First-principles data

compound & symmetry & method & result \\
\hline
antifluorite Li2Se & Fm-3m & r²SCAN+SOC & unit cell volume (Z = 4) 214.4 Å³ \\
monoclinic GaHf$_6$N$_3$ & P2$_1$/m & LDA & volume of the conventional unit cell 291.8 Å³; number of atoms in the cell 20 \\
rhombohedral TiSiC$_2$ & R3m & PBE & unit cell volume (hexagonal axes) 142.2 Å³; number of formula units Z 3; volume per atom 11.85 Å³ \\
cubic Laves phase CaPd$_2$ & - & PBE & volume of the conventional unit cell (Z = 8) 468.5 Å³ \\
orthorhombic KYPdO$_3$ & Imm2 & PBEsol & unit cell volume (12 atoms) 164.0 Å³; volume per atom 13.67 Å³ \\
tetragonal Ti$_4$NbCo$_5$ & P4/mmm & SevenNet-0 (machine-learned potential) & volume of the conventional unit cell 134.5 Å³; number of formula units Z 1 \\
trigonal Ti$_3$CN$_2$ & P$\bar{3}$m1 & PBEsol & unit-cell volume 57.02 Å³; number of atoms in the cell 6 \\
RuRhAl2 & Fm-3m & r²SCAN & conventional cell volume (16 atoms) 210.8 Å³ \\
orthorhombic NbMoN$_2$ & Imm2 & MACE-MPA-0 (machine-learned potential) & unit cell volume (Z = 4) 167.3 Å³; volume per atom 10.46 Å³ \\
monoclinic TiW$_2$Ta$_2$ & Cm & PBE & unit cell volume 170.1 Å³; number of atoms in the cell 10 \\
LiYSSe & R3m & SevenNet-0+D3(BJ) (machine-learned potential) & cell volume (hexagonal axes, 12 atoms) 249.9 Å³; volume per atom 20.83 Å³ \\
tetragonal TaTiRh$_4$Al$_6$ & I4/mmm & HSEsol & unit cell volume 333.1 Å³; number of atoms in the cell 24 \\
rhombohedral CsRb$_2$Au$_3$Sb$_2$ & R$\bar{3}$m & r²SCAN & conventional cell volume (hexagonal axes, Z = 3) 831.2 Å³ \\
cubic perovskite CaSnO$_3$ & Pm$\bar{3}$m & rigid-ion Morse (force field) & unit cell volume 64.70 Å³; number of formula units Z 1 \\
monoclinic FeCr(PO$_4$)$_2$ & C2/m & r²SCAN+U & volume of the conventional unit cell 253.9 Å³; number of atoms in the cell 24 \\
orthorhombic Pt$_5$Al$_3$ & Pbam & r²SCAN+SOC & unit cell volume (16 atoms) 231.8 Å³ \\